{"formula": "CrPdAs", "sg": "P4/nmm", "xc": "DFT (PBE)", "unit cell volume [Å³]": 94.50, "number of formula units Z": 2}
{"formula": "In4NP2As", "sg": "#115", "xc": "DFT (PBEsol)", "unit cell volume [Å³]": 185.0, "number of atoms in the cell": 8, "volume per atom [Å³]": 23.13}